MACE-MPA-0 (machine-learned potential) gives Zr6CuAg in Pm-3 a longitudinal sound velocity v$_l$ (polycrystalline) of 4.751 km s⁻¹, a transverse acoustic velocity v$_T$ in polycrystalline form of 2.273 km s⁻¹ and a Debye temperature from elastic constants of 278.5 K.